{"formula": "CrMg₂Zr", "sg": "P4/nmm, No. 129", "xc": "r²SCAN", "total spin moment [μB/formula unit]": 0.00}